Calculated properties

compound & space group & functional & result \\
\hline
La$_4$Te$_7$ & #111 & r²SCAN+rVV10 & occupied Te 5p band centre relative to E$_F$ -2.96 eV \\
Y$_2$V$_4$Al$_3$C$_3$ & #15 & DFT (r2SCAN) & occupied C 2p band centre relative to E$_F$ -3.77 eV \\
La3TiP5 & P63/mcm & DFT (r2SCAN) & occupied P 3p band centre relative to E$_F$ -2.44 eV \\
La4GeSeS2 & P2/m & r²SCAN+rVV10 & occupied Ge 4p band centre relative to E$_F$ -1.44 eV; number of electrons in occupied 4p states per Se atom 4.5; occupied Se 4p band centre relative to E$_F$ -4.13 eV; number of electrons in occupied 3p states per S atom 4.5; occupied S 3p band centre relative to E$_F$ -4.42 eV \\
RbLuCuSe$_3$ & #63 & r²SCAN+rVV10 & occupied Cu 3d band centre relative to E$_F$ -2.17 eV; number of electrons in occupied 4p states per Se atom 4.8; occupied Se 4p band centre relative to E$_F$ -2.12 eV \\
Ag2InSnTe4 & I-42m & r²SCAN+rVV10 & occupied Sn 5s band centre relative to E$_F$ -7.30 eV; number of electrons in occupied 5p states per Sn atom 2.0; number of electrons in occupied 5s states per Te atom 1.8; occupied Te 5s band centre relative to E$_F$ -11.83 eV; number of electrons in occupied 5p states per Te atom 4.5; occupied Te 5p band centre relative to E$_F$ -3.19 eV \\